C2 Pa2 S1 (C2/c)
functional: r2SCAN
magnetic moment: 0.00 μB/atom

Ge1 S5 Sc7 (Cmcm)
functional: r2SCAN+rVV10
magnetic moment: 0.00 μB/atom

L12 Ni3Mn
functional: PBEsol
magnetic moment: 1.13 μB/atom
expt.: saturation moment per atom 1.1 μB (Cu3Au type, 0 K, ordered)

As4 Ir1 La2 Pt3 (P-4m2)
functional: r2SCAN
magnetic moment: 0.04 μB/atom

As4 Ba3 (Fdd2)
functional: r2SCAN+rVV10
magnetic moment: 0.00 μB/atom

Cu8 In7 S8 Sb1 Se8 (C2)
functional: r2SCANh
magnetic moment: 0.00 μB/atom

Am2 B2 Mg1 O6 (C2/m)
functional: r2SCAN
magnetic moment: 1.27 μB/atom

SrMnO3 (Pm-3m)
functional: r2SCAN+U
magnetic moment: 0.00 μB/atom

Y2TiNbGe2 (P-4m2)
functional: r2SCAN
remark: doubtful
magnetic moment: 0.13 μB/atom

rhombohedral aluminium carbide (R-3m)
functional: r2SCAN+rVV10
magnetic moment: 0.00 μB/atom

Ag2 Be1 O4 (P4/nmm)
functional: r2SCAN+rVV10
magnetic moment: 0.00 μB/atom

Ga12 V1 (Im-3)
functional: PBEsol
magnetic moment: 0.04 μB/atom

Hf3 In3 Ir2 (P-62m)
functional: r2SCAN
magnetic moment: 0.00 μB/atom

AgCuPtS2 (I4/mmm)
functional: r2SCAN+rVV10
magnetic moment: 0.00 μB/atom

Al3 Co2 Fe3 (R3m), under 3 GPa pressure
functional: optPBE-vdW
magnetic moment: 0.41 μB/atom

Co9 Ni1 Ta2 (P4/mmm)
functional: HSE06
magnetic moment: 0.94 μB/atom

K1 O4 Os1 Rb2 (I4/mmm)
functional: r2SCAN
magnetic moment: 0.00 μB/atom

C1 Mn3 Zn1 (Pm-3m)
functional: r2SCAN
remark: doubtful: two programs disagree under PBEsol
magnetic moment: 1.98 μB/atom
expt.: saturation moment per atom 0.6 μB (perovskite)

K4CdO3 (Cc)
functional: r2SCAN
magnetic moment: 0.00 μB/atom

Os2 Ta1 (I4_1/amd)
functional: r2SCAN
magnetic moment: 0.00 μB/atom

delafossite AgCrO2 (R-3m)
functional: r2SCAN+U
magnetic moment: 0.00 μB/atom

F9 V2 (P2_1/c)
functional: r2SCAN+rVV10
magnetic moment: 0.00 μB/atom

I3 Li1 Mn1 (C2/m)
functional: r2SCAN+U+rVV10
magnetic moment: 0.00 μB/atom

C16H28Cl6MnN4 (P-1)
functional: r2SCAN+rVV10
magnetic moment: 0.09 μB/atom